Simulation summary

| formula | symmetry | case | functional | computed band gap [eV] |
|---|---|---|---|---|
| C6H4Br2O2Se | Pc | at 0.5 GPa | DD-r²SCANH | 5.2 |
| Ta2NbSiC4(11-20) | P3m1 | 8.2 Å thick layer | SOGGA | 0.0 |
| CaSn2 | Cmmm | - | r2SCAN | 0.0 |
| BaPb3S4 | Cmmm | - | PBEsol | 0.7 |